ZnKAs (P-6m2, No. 187)
functional: PBEsol+D3(BJ)
calculated direct gap Eg,dir: 0.625 eV

TlCaSCl, sheet, two layers, parallel, Tl over S
functional: r2SCAN+rVV10
calculated direct gap Eg,dir: 1.589 eV